Q: What does r2SCAN give for tetragonal Sr2Ir4ZnGe3 in P-4m2?
A: The N(E_F) including spin-orbit coupling is 0.36 per eV per atom.